DFT results

Within DFT-LDA, tetragonal SnMgO2 (P4mm) is found to have a volume of the conventional unit cell of 67.39 Å³ and a number of atoms in the cell of 4.

tetragonal NbAs (I4_1md) was studied in DFT (PBEsol), where its unit cell volume (8 atoms) equals 137.5 Å³.